Computed values

- Ca-Ag-Al compound Ca2Ag12Al5 in R-3m: r2SCAN meta-GGA field gradient Vzz (Ca) 1.24 ×10²¹ V/m², field gradient's asymmetry (Ca) 0.00, quadrupole coupling size (Ca) 1.22 MHz, highest NQR line (Ca) 0.262 MHz
- LiTaO2 in P63/mmc, at 300 K: r2SCAN meta-GGA cubic forces at classical thermal displacements percent of harmonic 12, four phonon percent of heat carrying phonons scattering 8, tunnelling percent of conductivity 0.00